Computed values

Task: estimate the r2SCAN+SOC result for Ca2MnIr2 (No. 71).
Answer: orbital magnetic moment of manganese with spins along c 0.052 μB

Task: estimate the r2SCAN+SOC result for SrVF4 (No. 15).
Answer: V orbital moment for magnetization along the b axis -0.029 μB

Task: estimate the r2SCAN+SOC result for VFe9Al2 (P4/mmm).
Answer: orbital magnetic moment of vanadium with spins along c -0.040 μB and orbital moment of V for a-axis magnetisation -0.041 μB

Q: What does r2SCAN+SOC give for TaCoAu2 (No. 99)?
A: The orbital magnetic moment of cobalt with spins along c is 0.103 μB and the orbital moment of Co for a-axis magnetisation is 0.087 μB.

Q: What does r2SCAN+SOC give for Sr2MnTaO6 (No. 139)?
A: The orbital magnetic moment of manganese with spins along c is -0.032 μB and the orbital magnetic moment of manganese with spins along [1 −1 0] is -0.006 μB.

Q: What does r2SCAN+SOC give for Ti2CrNi9 (No. 123)?
A: The orbital magnetic moment of titanium with spins along c is -0.003 μB and the orbital moment of Ti for a-axis magnetisation is -0.003 μB.

Q: What does r2SCAN+SOC give for MnVSb2O8 (No. 65)?
A: The orbital magnetic moment of vanadium with spins along c is -0.031 μB.

Task: estimate the r2SCAN+SOC result for Hf3FeCo8 (R3m).
Answer: orbital magnetic moment of iron with spins along c 0.079 μB and orbital moment of Fe for a-axis magnetisation 0.080 μB

Task: estimate the r2SCAN+SOC result for CuRhVS4 (Imma).
Answer: orbital magnetic moment of copper with spins along c 0.010 μB, orbital magnetic moment of rhodium with spins along c 0.007 μB, orbital magnetic moment of vanadium with spins along c -0.026 μB, orbital moment of Cu for a-axis magnetisation 0.008 μB, orbital moment of Rh for a-axis magnetisation 0.004 μB and orbital moment of V for a-axis magnetisation -0.027 μB

Task: estimate the r2SCAN+SOC result for V2CrRh (No. 123).
Answer: orbital magnetic moment of vanadium with spins along c -0.016 μB, orbital magnetic moment of rhodium with spins along c -0.013 μB, orbital moment of V for a-axis magnetisation -0.017 μB and orbital moment of Rh for a-axis magnetisation -0.016 μB

Task: estimate the r2SCAN+SOC result for Sc2FeAl (No. 123).
Answer: orbital magnetic moment of scandium with spins along c -0.002 μB and orbital moment of Sc for a-axis magnetisation -0.002 μB

Task: estimate the r2SCAN+SOC result for La2Co2GaC (No. 71).
Answer: Co orbital moment for magnetization along the b axis 0.043 μB and orbital magnetic moment of lanthanum with spins along c -0.001 μB

Task: estimate the r2SCAN+SOC result for Fe2CuGa (No. 139).
Answer: orbital magnetic moment of copper with spins along c 0.003 μB and orbital moment of Cu for a-axis magnetisation 0.005 μB

Task: estimate the r2SCAN+SOC result for V3Mn2Ni (P4/mmm).
Answer: orbital moment of Ni for a-axis magnetisation 0.019 μB

Q: What does r2SCAN+SOC give for Al2VO(BO3)2 (R32)?
A: The orbital magnetic moment of vanadium with spins along c is -0.020 μB and the orbital moment of V for a-axis magnetisation is -0.036 μB.

Q: What does r2SCAN+SOC give for NiPt9Ga2 (No. 123)?
A: The Ni orbital moment for magnetization along the b axis is 0.042 μB and the orbital magnetic moment of nickel with spins along c is 0.041 μB.